r²SCAN on a learned potential's paths run on orthorhombic Nb₂Ba₂TeO₁₀ (Pbca), barium diffusion via vacancies, ion charge: 2, path: the easiest that leads in all three directions finished: migration barrier in all three directions = 2.51 eV
r²SCAN+U on a learned potential's paths run on monoclinic Mg₂MnP₂O₈ (P2₁/c), magnesium diffusion via vacancies, ion charge: 2, path: the easiest that leads in all three directions finished: migration barrier in all three directions = 2.23 eV